## tetragonal AsCuIn₂S₂ in I4̄m2, No. 119, Ag in an interstitial position (Agᵢ)
a hydrogen-like model (on r2SCAN's band mass) results
remark: a hydrogen-like estimate
donor energy level below the bottom of the conduction band: 0.01 eV
deepest defect level measured from the nearest band edge: 0.01 eV